Calculations on TiAuTl (F-43m) (temperature: 600, bands: hse06, carriers: electrons, doping: 19) with perturbation theory (r2SCAN) yield a high-frequency dielectric constant used as input to AMSET of 28.2.
With perturbation theory (r2SCAN), we obtain for Ga4Te3 (Pnnm, orthorhombic) a high-frequency dielectric constant used as input to AMSET of 17.6.
Calculations on BiHgNaSr (F-43m, cubic) (temperature: 300, bands: hse06, carriers: holes, doping: 19) with perturbation theory (r2SCAN) yield a high-frequency dielectric constant used as input to AMSET of 21.5.
Calculations on CaN2Sn (Fd-3m, cubic) (temperature: 600, bands: hse06, carriers: holes, doping: 19) with perturbation theory (r2SCAN) yield a high-frequency dielectric constant used as input to AMSET of 6.8.